DFT results

rMS-RPBEl gives Te substituting for B in Mg3BN3 (space group P63/mmc) (1 in 6) (remark: doubtful) a theoretical widest gap near the Fermi level of 0.608 eV.

WC gives PtNiHf6 (space group Pm-3) a density of states within about 0.2 eV of the Fermi level of 1.165 states/eV per atom.

r2SCAN predicts that Ta2Hf2MgC2 (space group Cm) has a volume of 16.0 Å³ per atom.

r2SCAN predicts that Au2AgO4 (space group I4_1/a) (temperature: 600 K) has a cubic forces at classical thermal displacements percent of harmonic of 20, a four phonon percent of heat carrying phonons scattering of 11 and a tunnelling percent of conductivity of 5.

r²SCAN+rVV10, without spin-orbit coupling, over all directions gives BiAsTe3 (space group P2_1/m) a mean electron mass of 0.24 electron masses.

r²SCAN+rVV10 gives Bi2ZrMg (space group P4/mmm) a volume of 24.8 Å³ per atom.

r2SCAN gives Pt3PdCo4 (space group P4mm) (spins ferromagnetic) a density of states within about 0.2 eV of the Fermi level of 0.772 states/eV per atom, a spin polarisation near the Fermi level of -64.68 % and a largest spin moment on one atom of 2.226 μB.

r2SCAN predicts that AgScZrS4 (space group Imma) has an energy above hull of 0.0 meV/atom, a cohesive energy of 5.11 eV/atom and a density of 4.00 g/cm³.

r2SCAN predicts that AlZn4Sr2Si3 (space group P-4m2) has an elastic constant (C11) of 119 GPa, an elastic constant (C12) of 45.2 GPa, an elastic constant (C13) of 38.2 GPa, an elastic constant (C33) of 144 GPa, an elastic constant (C44) of 43.4 GPa and an elastic constant (C66) of 46.8 GPa.

r²SCAN+rVV10 gives amorphous Al76Zr24 oxide (remark: a learned potential made the glass; this method failed its lab check; its conductivities tend to be low) a Allen-Feldman thermal conductivity (600 K) of 1.52 W/(m K).

MACE-MPA-0 (machine-learned potential) predicts that AlB2P2As (space group Imm2) has a lowest optical phonon at the zone centre (negative if imaginary) of 129.4 cm⁻¹.

r²SCAN+rVV10 predicts that C8H8Cu2N8(011) surface (space group P2_1/c) (Cu (out of Cu2C2N) termination above C, N, N2H, H, CuC2N (out of Cu2C2N) and N, from the bulk band edges) has a surface electron affinity of 2.40 eV.

r2SCAN predicts that GaNiHf(11-20) surface (space group P-62m) (a half layer of Ga termination above 2 Ga) has a work function of 4.26 eV.

r2SCAN gives Mn5Sc12C15 (space group P-62m) a states at the Fermi level per eV per atom of its element (Sc 3d) of 0.44, a states at the Fermi level per eV per atom of its element (Mn 3d) of 0.73 and a states at the Fermi level per eV per atom of its element (C 2p) of 0.15.

r²SCAN shifted to the HSE06 gap gives RuBiO4 (space group C2/c) a refractive index at 589 nm (nearly perpendicular to the bc plane) of 3.60, a refractive index at 589 nm (along b) of 4.21 and a refractive index at 589 nm (at 5° from c) of 4.99.

r2SCAN predicts that Ir3NiB3 (space group R-3) has a unscreened plasma energy of free electrons of 2.33 eV, a least unscreened plasma energy over polarisations of 2.22 eV, a plasmonic quality −ε1/ε2 at 633 nm of 0.00, a sunlight absorbed by an opaque piece of 42 %, a daylight through a 10 nm film of 25 % and a width of hyperbolic range of 0.00 eV.